We ran HISS on orthorhombic SrGa₂Al (0 0 1) [#62] (slab thickness = 11.4 Å) (remark: doubtful) and found that its density of states within about 0.2 eV of the Fermi level is 0.313 states/eV per atom.
When cubic ZrNiCuAl [#216] (+1.5% biaxial strain parallel to (001), zero out-of-plane strain) is calculated with GGA-PBEsol, the density of states within about 0.2 eV of the Fermi level is 0.463 states/eV per atom, the mean Fermi velocity is 3.694 10⁵ m/s, the energy relative to the unstrained cell is 6.399 meV/atom and the mean in-plane stress, positive in tension is 4.646 GPa.